FeNb2O6 in P42/mnm | DFT (r2SCAN) | D_calc 5.41 g/cc | E_coh 6.41 eV per atom
LiAlS2O8 in Cm | DFT (r2SCAN) | D_calc 2.63 g/cc | E_coh 4.82 eV per atom
LaI2Br in P-1, no spin | r2SCAN+rVV10 | D_calc 5.33 g/cc | E_coh 4.07 eV per atom
M-TaGdO4 | DFT (r2SCAN) | D_calc 8.81 g/cc | decomposition energy ΔE_d (compound minus competing phases) -58 meV/atom | E_coh 7.40 eV per atom
Ge2SbTe2 in P1 | vdW-DF3-opt2 | D_calc 6.21 g/cc | decomposition energy ΔE_d (compound minus competing phases) 37 meV/atom
PbTe2F10 in P-4m2 | DFT (r2SCAN) | D_calc 5.09 g/cc | decomposition energy ΔE_d (compound minus competing phases) 24 meV/atom | E_coh 3.55 eV per atom
Gd4PdO7 in C2/m | DFT (r2SCAN) | D_calc 8.53 g/cc | decomposition energy ΔE_d (compound minus competing phases) 49 meV/atom | E_coh 6.50 eV per atom
Bi4Ac5KS2 in P-3m1 | optB86b-vdW | D_calc 7.82 g/cc | decomposition energy ΔE_d (compound minus competing phases) 35 meV/atom
PtK2P2 in Cmcm | r2SCAN+rVV10 | D_calc 4.33 g/cc | decomposition energy ΔE_d (compound minus competing phases) 29 meV/atom | E_coh 3.64 eV per atom
RhTi3B4 in Pmmm | DFT (PBE) | D_calc 5.92 g/cc | E_coh 6.80 eV per atom | total DOS at the Fermi energy 0.38 per eV per atom
ordered Cs0.5Na0.5F in Cmcm | DFT (r2SCAN) | D_calc 3.90 g/cc | decomposition energy ΔE_d (compound minus competing phases) 62 meV/atom | E_coh 3.72 eV per atom
PdIF in Pc | rev-vdW-DF2 | D_calc 6.71 g/cc | decomposition energy ΔE_d (compound minus competing phases) 37 meV/atom
CaN2 in I4/mmm | r2SCAN+rVV10 | D_calc 2.96 g/cc | decomposition energy ΔE_d (compound minus competing phases) -101 meV/atom | E_coh 4.66 eV per atom | total DOS at the Fermi energy 0.11 per eV per atom
Ca4Li2Si2O in I4/mmm | DFT (r2SCAN) | D_calc 2.35 g/cc | decomposition energy ΔE_d (compound minus competing phases) 6 meV/atom | E_coh 3.71 eV per atom
SmNi2Sb2 in P4/nmm | DFT (r2SCAN) | D_calc 8.71 g/cc | decomposition energy ΔE_d (compound minus competing phases) 28 meV/atom | total DOS at the Fermi energy 0.39 per eV per atom
IrLiSi in P4/nmm | DFT (PBE) | D_calc 7.66 g/cc | decomposition energy ΔE_d (compound minus competing phases) -9 meV/atom | E_coh 5.10 eV per atom | total DOS at the Fermi energy 0.21 per eV per atom